Within r²SCAN+U, Ba2Cr7Ga2O22Sn2Zn2 in P-3m1 is found to have a states at the Fermi level of 0.23 per eV per atom.
Within DFT (r2SCAN), Ni3Ti2Zn in P-3m1 is found to have a states at the Fermi level of 0.76 per eV per atom.
Within DFT (r2SCAN), Sc6Rh5Pd in Immm is found to have a states at the Fermi level of 0.48 per eV per atom.
Pd4Sn12Y in Im-3 was studied in DFT (r2SCAN), where its states at the Fermi level equals 0.44 per eV per atom.
CeAgSb2 in P4/nmm was studied in r²SCAN+rVV10, where its states at the Fermi level equals 0.59 per eV per atom.
Within DFT (r2SCAN), Ba2Cu3Ge5 in Ibam is found to have a states at the Fermi level of 0.31 per eV per atom.
Within DFT (r2SCAN), AlAu6Zn2 in C2/m is found to have a states at the Fermi level of 0.19 per eV per atom.
Within DFT (r2SCAN), Ag3BaY2 in P4/mmm is found to have a states at the Fermi level of 0.72 per eV per atom.